| Compound | Symmetry | Method | Remark | Result |
|---|---|---|---|---|
| cubic BaCaTaNbO6 | F-43m | HISS+SOC | - | cell volume 522.5 Å³; number of formula units Z 4 |
| trigonal Nb3Rh2As2 | P-3 | r²SCAN+rVV10 | - | volume of the unit cell 1022 Å³; number of atoms in the cell 63 |
| rhombohedral PbSb2Te4 | R-3m | rev-vdW-DF2 | - | unit cell volume (hexagonal axes, Z = 3) 697.5 Å³ |
| trigonal AuSnSb | P3m1 | PET-MAD-S 1.6 (machine-learned potential) | - | unit cell volume (3 atoms) 76.29 Å³ |
| CoNiAl4 | P4/nmm | MACE-MPA-0 (machine-learned potential) | - | unit cell volume (12 atoms) 180.6 Å³; volume per atom 15.05 Å³ |
| monoclinic Ca2YPaSb4 | P2/m | r²SCAN+rVV10 | - | unit cell volume 246.9 Å³; number of formula units Z 1; volume per atom 30.86 Å³ |
| monoclinic Ti3MoSi2C6 | C2 | r²SCAN+D3(BJ)-ATM | - | unit-cell volume 289.3 Å³; number of atoms in the cell 24; volume per atom 12.06 Å³ |
| tetragonal Nb3Ru4Ni | I4/mmm | PBEsol | - | conventional cell volume (Z = 2) 234.6 Å³ |
| rhombohedral As4S3Te3 | R3m | PBE+D3(BJ) | - | unit cell volume (hexagonal axes) 695.6 Å³; number of atoms in the cell 30 |
| orthorhombic ZrAsBr | Pmmn | r²SCAN+D4 | - | cell volume V 163.1 Å³; number of formula units Z 2 |
| Os4IrCoSi2 | P-4m2 | r2SCAN | - | unit cell volume (8 atoms) 104.9 Å³ |
| Pb3C2Ge | I-4m2 | PBE | - | volume of the unit cell (Z = 2) 284.9 Å³ |
| tetragonal MgMnCu4Zn2 | P4/mmm | PBEsol | - | unit cell volume 103.0 Å³; number of formula units Z 1; volume per atom 12.87 Å³ |
| monoclinic BeBO3 | P21/c | r2SCAN | - | volume of the unit cell (20 atoms) 210.0 Å³; volume per atom 10.50 Å³ |
| rhombohedral Cu4MgSe2S | R-3m | HSEsol | - | unit cell volume (hexagonal axes, 24 atoms) 386.6 Å³ |
| trigonal Cs3NaMo2O8 | P-3m1 | r2SCAN | - | unit cell volume 286.6 Å³; number of atoms in the cell 14 |
| tetragonal BeIn2SiN4 | I-42m | r2SCAN | - | unit cell volume (16 atoms) 187.0 Å³; volume per atom 11.69 Å³ |
| monoclinic InGaAs2 | Cm | PET-OMat-S+D3(BJ) (machine-learned potential) | - | conventional cell volume (24 atoms) 615.9 Å³; volume per atom 25.66 Å³ |
| orthorhombic RhFe3 | Pmmn | HSEsol | doubtful: it relaxed to a cell whose proportions differ from the given one's by over 8% | unit cell volume 102.8 Å³; number of formula units Z 2 |
| fcc Ir | - | GFN1-xTB (tight binding) | - | volume of the unit cell 61.00 Å³; number of atoms in the cell 4 |
| Ni2AgPb | I4/mmm | MACE-MPA-0 (machine-learned potential) | - | cell volume (8 atoms) 125.4 Å³ |
| hexagonal Pd2Sn3 | P63/mmc | PBEsol | - | volume of the unit cell 211.5 Å³; number of formula units Z 2 |
| CaZn4Pd | Cmmm | PET-OMat-S (machine-learned potential) | - | volume of the unit cell 213.9 Å³; number of formula units Z 2 |
| rock-salt HgS | Fm-3m | vdW-DF-cx | - | conventional cell volume (8 atoms) 165.4 Å³ |